DFT results

formula & space group & functional & result \\
\hline
Zn$_2$NiV$_3$O$_8$ & C2, monoclinic & r²SCAN+U shifted to the HSE06 gap & static refractive index n(0) 2.31; high-frequency dielectric constant ε$_∞$ 5.34; index of refraction at 589 nm 3.76; optical birefringence (λ → ∞) 0.366; Δn at 589 nm 2.901; threshold energy for direct absorption of 1 per micrometer 1.99 eV \\
Cu2FeGeS4 & I-4 & DFT (r2SCAN) & minimum Ge–S interatomic distance 2.26 Å; minimum Cu–S interatomic distance 2.29 Å; minimum Fe–S interatomic distance 2.31 Å \\